DFT results

trigonal Al4C13S7Zr16 (P3m1)
functional: DFT (r2SCAN)
ΔEf: -1.18 eV atom⁻¹

rhombohedral Au2Eu3 (R-3)
functional: DFT (r2SCAN)
net magnetic moment μ: 4.45 Bohr magnetons per atom

Cu4GeSb3 (Pm-3m)
functional: PET-OMAD-S (machine-learned potential)
ΔEf: 0.22 eV atom⁻¹

NaZn(SO4)F (C2/c)
functional: r²SCAN+rVV10
net magnetic moment μ: 0.00 Bohr magnetons per atom

tetragonal Al2Mo3W3 (P-4m2)
functional: DFT (LDA)
volume: 14.9 Å³ per atom

orthorhombic AgBPt3 (Imm2)
functional: DFT (r2SCAN)
5d-projected local density of states at the Fermi level per eV per platinum atom: 0.31
4d-projected local density of states at the Fermi level per eV per silver atom: 0.046
2p-projected local density of states at the Fermi level per eV per boron atom: 0.17

rhombohedral BiMnSe2 (R-3m)
functional: hybrid DFT (HSE06)
theoretical bandgap: 0.00 eV

monoclinic Ca2O2Sb2Se3(100) (C2/m), terminated by half a plane of Se, with Ca beneath, from the bulk band edges
functional: hybrid DFT (HSE06)
valence band maximum below the vacuum level: 4.23 eV

hexagonal AgIn3Pt2Y3 (P-62m)
functional: DFT (r2SCAN)
imaginary part of the interband dielectric function at 0.5 eV: 17
imaginary part of the interband dielectric function at 0.75 eV: 15
imaginary part of the interband dielectric function at 1 eV: 23
imaginary part of the interband dielectric function at 1.25 eV: 34
imaginary part of the interband dielectric function at 1.5 eV: 30
imaginary part of the interband dielectric function at 2 eV: 22

Zr3RhIrIn3 (P-6)
functional: DFT (r2SCAN)
4d-projected local density of states at the Fermi level per eV per zirconium atom: 0.42
4d-projected local density of states at the Fermi level per eV per rhodium atom: 0.27
5d-projected local density of states at the Fermi level per eV per iridium atom: 0.37
5s-projected local density of states at the Fermi level per eV per indium atom: 0.019
5p-projected local density of states at the Fermi level per eV per indium atom: 0.18

orthorhombic CCoO3 (Pnma)
functional: r²SCAN+U
electron effective mass along a: 7.8 m0
effective electron mass in the c direction: 15 m0

tetragonal MnO7Si2Sr2 (P-42_1m)
functional: r²SCAN+U
cv at 298 K: 0.538 J/(g K)

Na6Bi2O (C2/m)
functional: r²SCAN+rVV10
crystal density: 4.29 g/cm3
energy relative to competing phases: 35 meV atom⁻¹
cohesive energy Ec: 2.38 eV atom⁻¹
electronic DOS g(EF): 0.02 per eV per atom

tetragonal CrFrK2O4 (I-42m)
functional: r²SCAN+U
ab-plane hole mass: 5.4 m0
mh* along c: 4.0 m0

rhombohedral Fe9V2Zr (R-3m)
functional: DFT (r2SCAN)
Drude plasma frequency: 2.75 eV
root-mean-square Fermi velocity: 2.87 ×10⁵ m/s
resistivity–mean free path product (ρλ): 22.4 ×10⁻¹⁶ Ω m²
smallest principal plasma frequency: 2.67 eV
maximum plasma frequency: 2.91 eV
figure of merit ρλ along the optimal transport axis: 19.7 ×10⁻¹⁶ Ω m²

Cr2IrAl2B2 (Cmmm)
functional: DFT (r2SCAN)
unsigned quadrupole coupling constant (QCC) of Al: 1.47 MHz
highest Al NQR frequency: 0.425 MHz
electric field gradient Vzz at B: 0.34 ×10²¹ V/m²
unsigned quadrupole coupling constant (QCC) of B: 0.331 MHz
highest B NQR frequency: 0.167 MHz

orthorhombic Pd2RhSc4 (Cmmm)
functional: DFT (r2SCAN)
bare conduction-electron plasma energy Ep: 4.07 eV
minimum unscreened plasma energy over polarizations: 2.94 eV
lowest plasmon energy: 10.96 eV
quasi-static Q_LSPR (−ε1/ε2) at 633 nm: 0.47
opaque-surface solar absorptance α_sol: 43 %
T_vis of a 10 nm film: 42 %

TiFe2Pt3 (Pmmm)
functional: DFT (r2SCAN)
Bader partial charge averaged over Ti sites: 1.51 e
Bader partial charge averaged over Fe sites: 0.69 e
Bader partial charge averaged over Pt sites: -0.96 e

orthorhombic Ge3Rh3Sc2Zr (Amm2)
functional: DFT (r2SCAN)
stiffness matrix element C11: 239 GPa
stiffness matrix element C12: 120 GPa
stiffness matrix element C13: 130 GPa
stiffness matrix element C22: 275 GPa
stiffness matrix element C23: 102 GPa
stiffness matrix element C33: 258 GPa

orthorhombic Nb7O20V (Immm)
functional: PBEsol, with faces that a learned potential relaxed and DFT didn't
5 nm particle formation energy from slabs optimized with a machine learning potential rather than DFT: -2.546 eV atom⁻¹

fergusonite NbO4Y
functional: DFT (r2SCAN)
bulk elastic modulus: 150 GPa

β-Ga2O3 (C2/m), +2% strain along [010], no Poisson relaxation
functional: hybrid DFT (HSE06)
theoretical bandgap: 4.01 eV
experiment: unstrained Ga2O3 (C2/m): band gap = 4.9 eV (direct)

melt-quenched amorphous Si0.77Ca0.23O0.674N0.73
functional: r²SCAN+rVV10
remark: a learned potential made the glass; this method failed its lab check; its conductivities tend to be low
κAF at 100 K: 0.431 W/m-K
κAF at 150 K: 0.640 W/m-K
κAF at 200 K: 0.791 W/m-K
κAF at 250 K: 0.900 W/m-K
κAF at 400 K: 1.09 W/m-K
κAF at 500 K: 1.16 W/m-K

Ni2Pt2Cu (Immm)
functional: DFT (r2SCAN)
maximum ρλ over the transport axes: 12.0 ×10⁻¹⁶ Ω m²
degree of transport spin polarisation: 30 %

orthorhombic AsCaMgSbSr (Cmc2_1), Ca vacancy
functional: r²SCAN+rVV10 with HSE06 band edges
remark: further charges may be stable
zero-phonon transition energy for electron capture by the q = +2 defect: 1.01 eV
E_rel (e⁻ capture at q = +2): 0.46 eV
mean phonon energy ħω for electron capture at q = +2: 15 meV
Huang–Rhys factor (lower bound) for electron capture in the +2 charge state: 31.2
classical barrier height Eb for radiationless electron capture at defect charge +2: 0.17 eV
emission maximum assuming radiative electron capture by a center of charge +2: 0.55 eV

triclinic C14H14Sn (P-1)
functional: r²SCAN+rVV10
ΔEf: 0.02 eV atom⁻¹

rhombohedral CsGeI3
functional: r²SCANh
ΔEf: -0.95 eV atom⁻¹

tetragonal Ce3N5P (I4/mcm)
functional: DFT (r2SCAN)
Nv at room temperature: 1.3e+21 cm^-3
ΔE to next VB (same spin): 0.04 eV
energy offset to the valence-band maximum of the other spin channel: 1.19 eV

monoclinic CCo2In2La2 (C2/m)
functional: DFT (r2SCAN)
electric field gradient Vzz at La: 4.01 ×10²¹ V/m²
quadrupole asymmetry parameter for lanthanum: 0.75
unsigned quadrupole coupling constant (QCC) of La: 20.0 MHz
highest La NQR frequency: 4.02 MHz
electric field gradient Vzz at Co: 3.36 ×10²¹ V/m²
quadrupole asymmetry parameter for cobalt: 0.53

triclinic CaC2O4·3H2O (P-1)
functional: r²SCAN+rVV10
shear modulus of elasticity: 13.6 GPa
Young's modulus E: 35.4 GPa
Poisson's ratio σ: 0.31
crystal density: 1.96 g/cm3
bulk modulus B: 26.5 GPa
universal anisotropy: 3.0

tetragonal AlFeMn (I4mm)
functional: DFT (r2SCAN)
d ln μ/d ln V of the magnetic moment μ: 0.82
bulk modulus B: 107 GPa

monoclinic Cd2HgSTe2 (Cm)
functional: DFT (r2SCAN)
crystal density: 6.202 g/cm3
average nearest-neighbor distance: 2.655 angstrom
cell length a: 14.87 angstrom
lattice parameter b: 4.493 angstrom
length of lattice vector c: 6.304 angstrom
lattice angle β of the conventional cell: 115.0 deg